According to r²SCAN+U, Ti2VO4 (Fdd2, No. 43) has a first-neighbor distance r(Ti–O) of 1.94 angstrom and a first-neighbor distance r(V–O) of 2.07 angstrom.
According to r²SCAN+U, Ni2NbBO6 (Pnma) has a first-neighbor distance r(B–O) of 1.43 angstrom, a first-neighbor distance r(Nb–O) of 1.83 angstrom and a first-neighbor distance r(Ni–O) of 2.02 angstrom.
According to r2SCAN, LaScPt2 (Amm2) has a first-neighbor distance r(La–Pt) of 2.81 angstrom, a shortest Pt–Pt bond length of 2.90 angstrom and a first-neighbor distance r(Sc–Pt) of 2.95 angstrom.
At the r2SCAN level, Mg3HfNi8 (R3m) shows a shortest Ni–Ni bond length of 2.37 angstrom, a first-neighbor distance r(Mg–Ni) of 2.75 angstrom and a first-neighbor distance r(Hf–Ni) of 2.78 angstrom.
According to r²SCAN+rVV10, C26H30Co2N16O6 (P-1, No. 2) has a first-neighbor distance r(C–H) of 1.08 angstrom, a shortest N–N bond length of 1.15 angstrom, a first-neighbor distance r(C–O) of 1.23 angstrom, a first-neighbor distance r(C–N) of 1.34 angstrom, a shortest C–C bond length of 1.37 angstrom and a first-neighbor distance r(Co–O) of 2.04 angstrom.
At the r2SCAN level, SrCe2PN5 (I4/mcm, No. 140) shows a first-neighbor distance r(P–N) of 1.66 angstrom, a first-neighbor distance r(Ce–N) of 2.34 angstrom and a first-neighbor distance r(Sr–N) of 2.68 angstrom.
At the r2SCAN level, MoCr (Imma, No. 74) shows a shortest Mo–Mo bond length of 2.61 angstrom and a first-neighbor distance r(Mo–Cr) of 2.63 angstrom.
According to r²SCAN+rVV10, La2NIBr2 (C2/m, No. 12) has a first-neighbor distance r(La–N) of 2.37 angstrom, a first-neighbor distance r(La–Br) of 3.03 angstrom and a first-neighbor distance r(La–I) of 3.35 angstrom.
At the r2SCAN level, YNi2In (P6_3/mmc, No. 194) shows a first-neighbor distance r(Ni–In) of 2.61 angstrom and a first-neighbor distance r(Y–Ni) of 2.81 angstrom.
According to r2SCAN, Sc2GaB2 (Cmmm, No. 65) has a shortest B–B bond length of 1.76 angstrom, a first-neighbor distance r(Sc–B) of 2.48 angstrom and a first-neighbor distance r(Ga–B) of 2.53 angstrom.
According to r2SCAN, Ba3YAl2O8 (P2/c, No. 13) has a first-neighbor distance r(Al–O) of 1.76 angstrom, a first-neighbor distance r(Y–O) of 2.22 angstrom and a first-neighbor distance r(Ba–O) of 2.54 angstrom.
According to r2SCAN, NbNiAuZn (P4mm, No. 99) has a first-neighbor distance r(Ni–Zn) of 2.47 angstrom, a first-neighbor distance r(Nb–Ni) of 2.66 angstrom and a first-neighbor distance r(Au–Zn) of 2.77 angstrom.